Simulation summary

Crystal & Space group & Method & ΔH$_f$ [eV per atom] \\
\hline
orthorhombic Sc$_4$Sb$_3$S & Cmmm, no. 65 & r2SCAN & -1.31 \\